First-principles data

Sc16Pt7Ge8 [P1] by r²SCAN => mass per unit volume 7.34 g cm⁻³, ΔE vs. competing phases 36 meV/atom, atomization energy per atom 5.45 eV/atom, DOS(E_F) 0.29 per eV per atom
orthorhombic Ca3Cu [Pnma] by r²SCAN => partial DOS of Ca 3d states at E_F per eV and Ca atom 0.66, partial DOS of Cu 3d states at E_F per eV and Cu atom 0.046